Calculated properties

Within DFT-PBEsol, orthorhombic Al$_2$In$_3$N$_2$P$_3$ in Imm2, no. 44 is found to have a unit cell volume of 376.7 Å³, a number of atoms in the cell of 20 and a volume per atom of 18.83 Å³.
Within PBE+D3(BJ), hexagonal S$_2$W in P6$_3$/mmc, no. 194 is found to have a unit cell volume of 104.4 Å³ and a number of formula units Z of 2.
Within DFT-r2SCAN, cubic Cu$_7$Fe in Fm$\bar{3}$m, no. 225 (remark: not the ground state) is found to have a unit cell volume (Z = 4) of 372.1 Å³.
Within r²SCAN+D3(BJ), CdGa2SiO6 in P-6m2 is found to have a unit cell volume (Z = 1) of 114.9 Å³.
orthorhombic CdFH in Fmmm, no. 69 was studied in r²SCAN+rVV10, where its unit cell volume (Z = 8) equals 331.0 Å³ and its volume per atom equals 13.79 Å³.
Within SevenNet-l3i5 (machine-learned potential), hexagonal Ni$_5$Ta in P$\bar{6}$2m, no. 189 is found to have a unit cell volume (6 atoms) of 70.61 Å³.
Within rSCAN, rock-salt CdTe in Fm-3m is found to have a unit cell volume of 226.1 Å³ and a number of atoms in the cell of 8.
Within DFT-r2SCAN, LaMnIrGe2 in I-4m2 is found to have a unit cell volume of 188.4 Å³, a number of atoms in the cell of 10 and a volume per atom of 18.84 Å³.
Ba2Zn2SiGe in P-6m2 was studied in DFT-r2SCAN, where its unit cell volume equals 163.6 Å³ and its number of formula units Z equals 1.
Within DFT-r2SCAN, cubic Ba$_2$MoO$_6$Zn in Fm$\bar{3}$m, no. 225 is found to have a unit cell volume (40 atoms) of 534.8 Å³.
Within MACE-MPA-0 (machine-learned potential), cubic SeTiZr$_3$ in Pm$\bar{3}$m, no. 221 is found to have a unit cell volume (5 atoms) of 124.7 Å³ and a volume per atom of 24.94 Å³.
Within DFT-r2SCAN, cubic Ge$_2$Ni$_7$Zn$_6$ in Fd$\bar{3}$m, no. 227 is found to have a unit cell volume (120 atoms) of 1468 Å³.
CuGa3AsPTe2 in No. 24 was studied in DFT-PBEsol, where its unit cell volume equals 767.5 Å³, its number of atoms in the cell equals 32 and its volume per atom equals 23.98 Å³.
Within revPBE, rhombohedral MgO$_3$Si in R3c, no. 161 is found to have a unit cell volume (hexagonal axes) of 262.7 Å³ and a number of atoms in the cell of 30.
Within DFT (LDA), bct Sn in I4/mmm is found to have a unit cell volume of 52.42 Å³, a number of atoms in the cell of 2 and a volume per atom of 26.21 Å³.
Within PET-MAD-S 1.6+D3(BJ) (machine-learned potential), monoclinic PdPt$_5$S$_{12}$ in C2/m, no. 12 is found to have a unit cell volume (36 atoms) of 678.0 Å³.
orthorhombic O$_4$RuTi in Cmmm, no. 65 was studied in DFT-PBEsol (remark: doubtful), where its unit cell volume equals 125.1 Å³, its number of formula units Z equals 2 and its volume per atom equals 10.43 Å³.
Within DFT-r2SCAN, monoclinic HfMoS$_8$Sn$_2$ in C2/m, no. 12 is found to have a unit cell volume of 554.7 Å³ and a number of atoms in the cell of 24.
Within MACE-MPA-0 (machine-learned potential), monoclinic PSbSiZn in Cc, no. 9 is found to have a unit cell volume of 373.7 Å³, a number of formula units Z of 4 and a volume per atom of 23.35 Å³.
tetragonal O$_3$SrTi in P4/mbm, no. 127 was studied in DFT-PBE, where its unit cell volume (10 atoms) equals 122.4 Å³.
hexagonal AuIn$_2$Zn in P6$_3$/mmc, no. 194 was studied in DFT-HSE06, where its unit cell volume (8 atoms) equals 178.7 Å³ and its volume per atom equals 22.34 Å³.
triclinic C$_{10}$H$_6$Br$_2$AuI$_4$N$_2$ in P$\bar{1}$, no. 2 was studied in r²SCAN+D3(BJ), where its unit cell volume (Z = 1) equals 454.0 Å³.
tetragonal Cs$_2$H$_5$Ni in P4/mmm, no. 123 was studied in DFT-HSE06, where its unit cell volume equals 153.6 Å³ and its number of atoms in the cell equals 8.
Within DFT-r2SCAN, tetragonal Be$_{20}$PoS$_{19}$ in I$\bar{4}$, no. 82 is found to have a unit cell volume of 1194 Å³ and a number of atoms in the cell of 80.